When C₁₆H₃₂CoN₆O₁₄ (P-1, no. 2) is calculated with r2SCAN+rVV10, the energy separation to the next valence band of the same spin is 0.15 eV and the energy separation between the spin-up and spin-down valence-band maxima is 0.46 eV.